Rb2CaCd2Te4 [C2/m] | MACE-MPA-0 (machine-learned potential) | cell volume (Z = 2): 685.0 Å³
C5HfSi3W [P3m1] | PET-OMat-S (machine-learned potential) | cell volume: 121.1 Å³ | number of formula units Z: 1
Ge2V [Pnma] | DFT-HSE06 | cell volume (12 atoms): 180.1 Å³
Nb4Mn4Ni4Zn3Ga [P-43m] | HISS | cell volume: 208.1 Å³ | number of formula units Z: 1 | volume per atom: 13.01 Å³
IrLiPSc [F-43m] | MS2 | cell volume (16 atoms): 222.2 Å³
Ga4S2Se3 [C2/m] | PET-OMat-S (machine-learned potential) | cell volume (Z = 2): 384.8 Å³
Ge2S6Si [Pna21] | r2SCAN+rVV10 | cell volume (36 atoms): 811.4 Å³
DyCuGe [P63mc] | B3LYP | cell volume (6 atoms): 118.1 Å³ | volume per atom: 19.69 Å³
F3LiNa2 [C2/m] | DFT-PBEsol | cell volume (24 atoms): 263.3 Å³ | volume per atom: 10.97 Å³
Ta6NbC7 [Immm] | MACE-MPA-0 (machine-learned potential) | cell volume: 314.0 Å³ | number of formula units Z: 2
As4Ca2CoNi3 [P-4m2] | DFT-r2SCAN | cell volume: 162.0 Å³ | number of formula units Z: 1
Cu2CdSiTeSe3 [Cm] | r2SCAN+rVV10 | cell volume: 374.2 Å³ | number of formula units Z: 2
CdHgS3SeZn2 [Amm2] | DFT-HSE06 | cell volume (16 atoms): 375.8 Å³
Ag2Cl5Pd [P-1] | DFT-r2SCAN | cell volume: 374.9 Å³ | number of formula units Z: 2 | volume per atom: 23.43 Å³
HgMg2S4Zn [I-42m] | DFT-r2SCAN | cell volume: 361.3 Å³ | number of formula units Z: 2 | volume per atom: 22.58 Å³
Pb3Te4Zn [C2/m] | PET-OMAD-S (machine-learned potential) | cell volume (16 atoms): 485.8 Å³
MnSn2F6 [Fmm2] | r2SCAN+rVV10 | cell volume: 521.3 Å³ | number of atoms in the cell: 36
CaFe3LaO9Sr [P3m1] | BEEF-vdW | cell volume: 171.7 Å³ | number of formula units Z: 1
natisite-type GeNa2O5Ti | DFT-r2SCAN | cell volume (18 atoms): 226.8 Å³
Sr2OSe [P4/nmm] | BEEF-vdW | cell volume: 207.2 Å³ | number of atoms in the cell: 8
BiGaO3 [R3c] | DFT-PBEsol | cell volume (hexagonal axes): 361.2 Å³ | number of formula units Z: 6
CuSbTe2 [R3m] | SevenNet-l3i5 (machine-learned potential) | cell volume (hexagonal axes, 12 atoms): 385.4 Å³ | volume per atom: 32.12 Å³
anti-CdI2-type CTa2 | SevenNet-0 (machine-learned potential) | cell volume (Z = 1): 42.08 Å³
GeSb2S4 [I-4m2] | PET-OMat-S (machine-learned potential) | cell volume (14 atoms): 328.9 Å³ | volume per atom: 23.49 Å³
CrFe4Pt [F-43m] | HSEsol | cell volume: 318.9 Å³ | number of formula units Z: 4 | volume per atom: 13.29 Å³
CrSb2 [Pnnm] | DFT (LDA) (remark: not the ground state) | cell volume (6 atoms): 127.3 Å³
CdPb2Se6Sn3 [C2/m] | DFT-PBEsol | cell volume (24 atoms): 635.7 Å³ | volume per atom: 26.49 Å³
Br3Ca3P [Pm-3m] | r2SCAN+rVV10 | cell volume: 198.6 Å³ | number of formula units Z: 1 | volume per atom: 28.37 Å³
Nb2Se3Ta [R32] | SevenNet-l3i5 (machine-learned potential) | cell volume (hexagonal axes, Z = 3): 334.4 Å³
BiSb [R3m] | DFT-PBEsol | cell volume (hexagonal axes, Z = 3): 193.2 Å³
hcp Au | DFT-PBE | cell volume (2 atoms): 36.02 Å³ | volume per atom: 18.01 Å³
LiOsSnTa [F-43m] | DFT-PBEsol | cell volume: 249.0 Å³ | number of formula units Z: 4 | volume per atom: 15.56 Å³